First-principles data

Formula & Space group & Case & Theory & Result & measured \\
\hline
Sc₂CS & R3m & +2% biaxial strain in the (0001) plane & r²SCAN & lattice constant a 3.499 angstrom; cell parameter along the c axis 18.09 angstrom; volumetric mass density 3.480 g/cm3; mean distance to the closest neighbouring atom 2.439 angstrom; smallest first-neighbour distance of scandium 2.348 angstrom; first-shell Sc bond distance (max.) 2.381 angstrom & - \\
Ta & Cccm & - & r²SCAN & lattice constant a 2.935 angstrom; cell parameter along the b axis 5.145 angstrom; cell parameter along the c axis 14.65 angstrom; volumetric mass density 16.30 g/cm3; mean distance to the closest neighbouring atom 2.847 angstrom; closest interatomic contact involving tantalum 2.847 angstrom & Ta (Im-3m): density 16.6 g/cm³ (bulk) \\
LaPdGeN & P4/nmm & - & PBEsol & lattice constant a 3.929 angstrom; cell parameter along the c axis 8.862 angstrom; volumetric mass density 8.060 g/cm3; mean distance to the closest neighbouring atom 2.147 angstrom; Pd–neighbour distance averaged over the 8 closest atoms 2.622 angstrom & - \\
Fe5Ni6Al & Immm & +0.75% uniaxial strain along [001] & PBEsol & lattice constant a 3.519 angstrom; cell parameter along the b axis 7.015 angstrom; cell parameter along the c axis 10.61 angstrom; volumetric mass density 8.346 g/cm3; mean distance to the closest neighbouring atom 2.449 angstrom; smallest first-neighbour distance of nickel 2.428 angstrom & - \\